Formula, Symmetry, Method, Remark, Result, observed
Al₂₂CdSiSb₂₄, P4̄2m, r2SCAN+rVV10, -, ρ_calc 4.32 g/cc; decomposition energy (negative if stable) 34 meV atom⁻¹; E_coh 3.43 eV/atom; density of states at the Fermi level 0.15 per eV per atom, -
"melt-quenched amorphous Al₂O₃–B₂O₃–SiO₂ (65.1 mol% Al₂O₃, 18.3 mol% B₂O₃, 16.5 mol% SiO₂)", -, r2SCAN+rVV10, a learned potential made the glass, volumetric mass density 2.862 g/cc; Young's modulus E 125.086 GPa; avg. CN of cations 4.236; average bond length 1.729 Å; ΔEf -3.045 eV/atom, -
In₂Pt₂Ba, P4/nmm, r2SCAN, -, ρ_calc 10.2 g/cc, -
LiGaO2, I-42d, r2SCAN+rVV10, -, ρ_calc 4.26 g/cc; decomposition energy (negative if stable) 16 meV atom⁻¹; E_coh 4.82 eV/atom, "LiGaO2 (orthorhombic, Pna21): density = 4.175 g/cm³"
Cd2MnO4, I4/mmm, r2SCAN, -, ρ_calc 7.22 g/cc; decomposition energy (negative if stable) 166 meV atom⁻¹; E_coh 3.85 eV/atom, -
amorphous Co40Fe29B26Ta5, -, r2SCAN, a learned potential made the glass, density d 8.56 g/cc, -
ZrY₂GeTe₆, Fdd2, r2SCAN+rVV10, -, ρ_calc 5.58 g/cc; decomposition energy (negative if stable) 57 meV atom⁻¹; E_coh 4.50 eV/atom, -
Co₂SiO₄, I4̄2d, r2SCAN, -, ρ_calc 4.39 g/cc; decomposition energy (negative if stable) 59 meV atom⁻¹; E_coh 5.56 eV/atom, Co2SiO4 (Pnma): density = 4.706 g/cm³ (300 K)
Pb₂Sc₃N₂, R3̄m, r2SCAN, -, ρ_calc 7.33 g/cc; E_coh 5.18 eV/atom; density of states at the Fermi level 0.473 per eV per atom, -
InTi₈, I4/mmm, r2SCAN, -, ρ_calc 5.17 g/cc, -
Al₂RhFe, P4/mmm, r2SCAN, -, ρ_calc 6.84 g/cc; decomposition energy (negative if stable) 45 meV atom⁻¹; E_coh 4.98 eV/atom; density of states at the Fermi level 0.40 per eV per atom, -
amorphous Hf61Zr39 oxide, -, r2SCAN+rVV10, a learned potential made the glass, volumetric mass density 7.890 g/cc; Young's modulus E 145.184 GPa; avg. CN of cations 6.415; average bond length 2.113 Å; ΔEf -3.696 eV/atom, -